DFT results

cubic VMn2Fe (2 1 0) surface (Fm-3m, cubic) by r²SCAN → γ_surf 1.99 J m⁻²
Tl2SiTe4 (P21/c), (010) surface by r2SCAN+rVV10 → γ_surf 0.29 J m⁻²
orthorhombic La3RuN4S (1 0 0) surface (Pnma, orthorhombic) by r²SCAN (remark: may be polar) → γ_surf 0.96 J m⁻²
BaIn6 (P4/nbm), (112) surface by r²SCAN → γ_surf 0.55 J m⁻²